DFT results

[PET-OMAD-S (machine-learned potential)] In6GaP6Sb (space group R3m, No. 160): unit cell volume (hexagonal axes, Z = 3) = 1084 Å³
[SevenNet-l3i5 (machine-learned potential)] Zr3TiN (space group Pm-3m, No. 221): unit cell volume (Z = 1) = 93.36 Å³, volume per atom = 18.67 Å³
[r2SCAN meta-GGA] Ag5In2Ga4 (space group C2/m): unit cell volume = 422.0 Å³, number of atoms in the cell = 22
[OFR2] ordered Ta0.5Nb0.5N (space group Pmc21, No. 26): volume of the conventional unit cell = 102.2 Å³, number of atoms in the cell = 8, volume per atom = 12.77 Å³